Crystal	Symmetry	Case	Method	Result	experiment
CuZnBeAlTe4	I-4	-	r2SCAN	atomic volume 26.4 Å³/atom	-
V3GaN	Cmcm, No. 63	neutral vacancy on the vanadium sublattice (site 2 of 2), cell size N_atoms = 30	PBEsol	N(E) within ~0.4 eV of EF 0.746 states/eV per atom	-
potarite (PdHg)	P4/mmm	-	r2SCAN	ε2^inter(3 eV) 8.4; ε2^inter(5 eV) 7.2	-
tin disulfide	Fd-3m, No. 227	-	rev-vdW-DF2	formation enthalpy -0.53 eV atom⁻¹	SnS2 (berndtite, P-3m1): formation enthalpy -36.7 kcal/mol